FeCoB<sub>2</sub> (Amm2, No. 38) by DFT-HSE06 (remark: doubtful) => volume of the conventional unit cell (8 atoms) 64.46 Å³
NaH<sub>4</sub>AsO<sub>5</sub> (P2<sub>1</sub>/m, No. 11) by DFT-PBEsol => unit cell volume (22 atoms) 226.6 Å³